Calculated properties

We ran DFT-r2SCAN on SrSn3Ti4O12 (space group Amm2) and found that its unit cell volume is 533.5 Å³, its number of formula units Z is 2 and its volume per atom is 13.34 Å³.
We ran DFT-r2SCAN on CaLaIn6 (space group Fm-3m) and found that its unit cell volume (Z = 4) is 845.1 Å³.
We ran DFT-r2SCAN on Y2HfO5 (space group Cmcm) and found that its unit cell volume is 495.7 Å³ and its number of formula units Z is 4.
When Zr8Fe2Al9 (space group P-6m2) is calculated with DFT-r2SCAN, the unit cell volume is 342.4 Å³, the number of atoms in the cell is 19 and the volume per atom is 18.02 Å³.
When In5Al2As5Sb2 (space group R3m) is calculated with DFT-PBEsol, the unit cell volume (hexagonal axes, Z = 3) is 1195 Å³.
We ran MS2 on Ti3CN2 (space group P-3m1) and found that its unit cell volume is 116.5 Å³, its number of atoms in the cell is 12 and its volume per atom is 9.705 Å³.
We ran DFT-r2SCAN on MnAu2Ga (space group Fm-3m) and found that its unit cell volume is 263.1 Å³, its number of atoms in the cell is 16 and its volume per atom is 16.45 Å³.
We ran DFT-PBEsol on Cs2PdS2 (space group Cmc2_1) and found that its unit cell volume (Z = 4) is 580.1 Å³.
When LuScSe2 (space group R-3m) is calculated with DFT-r2SCAN, the unit cell volume (hexagonal axes) is 255.0 Å³, the number of atoms in the cell is 12 and the volume per atom is 21.25 Å³.
When PbMgS2 (space group P3m1) is calculated with PET-MAD-S 1.6 (machine-learned potential), the unit cell volume is 113.1 Å³ and the number of atoms in the cell is 4.
When Li2BeGeSe4 (space group I-4) is calculated with DFT-r2SCAN, the unit cell volume (Z = 2) is 347.2 Å³.
When LiCuCl2 (space group R-3m) is calculated with SevenNet-0 (machine-learned potential), the unit cell volume (hexagonal axes, Z = 3) is 200.5 Å³.
When SrPtSi (space group P4/nmm) is calculated with DFT-r2SCAN, the unit cell volume is 149.9 Å³ and the number of formula units Z is 2.
We ran PBE+U on MgHgV3O8 (space group P6_3mc) and found that its unit cell volume (Z = 2) is 317.7 Å³ and its volume per atom is 12.22 Å³.
We ran WC on Y2RePt3Si4 (space group P-4m2) and found that its unit cell volume is 169.5 Å³ and its number of formula units Z is 1.
When CuScS2 (space group P3m1) is calculated with DFT-HSE06, the unit cell volume is 73.64 Å³ and the number of formula units Z is 1.
We ran r2SCAN+U on LiNi2MnO4 (space group C2/c) and found that its unit cell volume (Z = 4) is 290.9 Å³.
When CsCl-type TaRu is calculated with DFT-r2SCAN, the unit cell volume is 31.53 Å³ and the number of atoms in the cell is 2.
We ran DFT (LDA) on ZrTi3O8 (space group P-4m2) and found that its unit cell volume is 140.7 Å³, its number of atoms in the cell is 12 and its volume per atom is 11.73 Å³.
We ran DFT-r2SCAN on ZrNi3 (space group Fmmm) and found that its unit cell volume is 206.1 Å³, its number of atoms in the cell is 16 and its volume per atom is 12.88 Å³.
When HfTi2Zn3 (space group P4/mmm) is calculated with DFT (LDA), the unit cell volume is 90.69 Å³, the number of formula units Z is 1 and the volume per atom is 15.12 Å³.
When LiTiPdTl (space group F-43m) is calculated with AM05, the unit cell volume is 255.0 Å³ and the number of formula units Z is 4.
When Ca2VO3 (space group C2/m) is calculated with DFT-PBEsol, the unit cell volume (12 atoms) is 141.5 Å³ and the volume per atom is 11.79 Å³.
When cubic perovskite cesium cadmium trichloride is calculated with PET-OMAD-S (machine-learned potential), the unit cell volume is 141.1 Å³ and the number of atoms in the cell is 5.